Simulation summary

MgZr3Tc2 (Fd-3m); r2SCAN; heat of formation -0.1 eV per atom
Zr₃GeO₈ (I-42m, no. 121), Cl_O, Wyckoff 8i, x = 0.21, y = 0.21, z = 0.41, growth conditions giving the defect its lowest formation energy; r2SCAN with HSE06 band edges (remark: further charges may be stable); defect formation energy with EF halfway between the VBM and CBM 1.93 eV
GaAl₂B₂N₅ (Cm, no. 8); B3LYP; calculated VBM–CBM gap 5.0 eV
amorphous Si–Y–O–N (21.4 at.% Si, 15.5 at.% Y, 57.5 at.% O and 5.7 at.% N); a learned potential; density (d) 3.653 g/cm3; atom density 73.940 atoms/nm³; mean coordination of the cations 5.083
calcium dioxide (CaO₂) (Pa-3, no. 205); r2SCAN; magnetic moment 0.0 μB per atom
K₃MgBr₅ (I4/mcm, no. 140); r2SCAN+rVV10; average net Bader charge per K atom 0.86 e; average net Bader charge per Mg atom 1.69 e; average net Bader charge per Br atom -0.85 e
AgAsTeO₆ (P-31c, no. 163), electron carriers; r2SCAN + SOC (remark: The undoped crystal's own electrons and holes change the coefficient by 10 μV/K or more up to 10¹⁸ per cm³ at 900 K, and the second set's often at heavier doping and lower temperature too. Those values hang on the gap, and on giving electrons and holes the same relaxation time. r2SCAN usually makes a gap too narrow. HSE06 gives these bands a gap of 2.06 eV); thermopower at 600 K for a doping level of 1e+18 cm⁻³ -452 μV/K; thermopower at 600 K for a doping level of 1e+19 cm⁻³ -260 μV/K; thermopower at 600 K for a doping level of 1e+20 cm⁻³ -98 μV/K
LaMnNi4 (Cmmm); r2SCAN; mean atomic volume 15 Å3/atom
NbNiPt₅ (P4/mmm, no. 123); r2SCAN; ρλ along the worst axis 12.3 ×10⁻¹⁶ Ω m²; degree of transport spin polarisation -24 %
tellurium(VI) oxide (TeO₃) (P6₃22, no. 182), at a temperature of 300 K; r2SCAN; lattice thermal conductivity κL in the a direction 33 W/m·K; b-direction phonon thermal conductivity kph 33 W/m·K; c-axis lattice thermal conductivity 70 W/m·K
Rb₂NaHoF₆ (I4/m, no. 87), Vac_F, at (0, 0, 0.26), Wyckoff 4e, for the growth condition that minimizes the defect's E_f; r2SCAN with HSE06 band edges; formation energy in the +1 charge state with the Fermi level at the valence band maximum -6.04 eV; formation energy in the 0 charge state with the Fermi level at the valence band maximum 0.99 eV; formation energy in the -1 charge state with the Fermi level at the valence band maximum 9.50 eV
Ti₄Mo₂C₃S₃ (C2/c, no. 15); r2SCAN; heat of formation -1.1 eV per atom
Hf₂Si in contact with InAlAs₂(110); r2SCAN; γ_int 0.80 J m⁻²
C8N2F4 (P212121), (012) surface; r2SCAN+rVV10; surface energy γ 0.1 J m⁻²
Ba₂Zr₇O₁₆ (R-3, no. 148), Baᵢ; r2SCAN with HSE06 band edges (remark: further charges may be stable); zero-phonon line energy E_ZPL for capture of a hole by the defect with charge +1 4.12 eV; dFC (hole capture, initial charge state +1) 0.86 eV; average phonon energy for hole capture in charge state +1 66 meV; lower bound on the Huang–Rhys factor S for hole capture in charge state +1 13.0; classical barrier for nonradiative hole capture in charge state +1 3.10 eV; PL band maximum ħω_max for radiative capture of a VBM hole in charge state +1 3.26 eV
SrAg2Se2 (P-3m1); HSE06; calculated VBM–CBM gap 1.5 eV
RhSbS3 (Pnma), at 600 K; r2SCAN; lattice thermal conductivity κL in the a direction 1.2 W/m·K; b-direction phonon thermal conductivity kph 5.3 W/m·K; c-axis lattice thermal conductivity 1.0 W/m·K
InGa₃Se₄ (P6₃mc, no. 186); r2SCAN and r2SCAN+rVV10; electronic dielectric constant 6.97; phonon contribution to the static permittivity 2.22; refractive index 2.64; birefringence Δn 0.267; below-gap reflectance 0.203; electronic polarizability 32.7 Å³ per formula unit
(110) Ti₂NbBi surface (P4/mmm, no. 123), Ti₂NbBi termination above Ti₂NbBi; r2SCAN; outward relaxation of surface Ti atoms relative to the slab center -0.18 angstrom; outward relaxation of surface Nb atoms relative to the slab center -0.18 angstrom; outward relaxation of surface Bi atoms relative to the slab center 0.46 angstrom
karrooite (MgTi2O5) (Cmcm), (100) surface, ending in MgTi2O5 over MgTi2O5; r2SCAN; energy of occupied surface states above the valence band maximum 0.48 eV; azimuthally averaged tensile surface stress 2.1 N/m
Am₂Zr₇O₁₆ (R-3, no. 148); HSE06; calculated VBM–CBM gap 1.2 eV
RhIr₂Pt (R3m, no. 160); r2SCAN; heat of formation 0.0 eV per atom
CuAu₈In₂ (Immm, no. 71); r2SCAN; heat of formation -0.1 eV per atom
magnesium monoxide (MgO) (Fm-3m, no. 225); r2SCAN; constant-volume specific heat capacity at 298 K 0.907 J/(g K)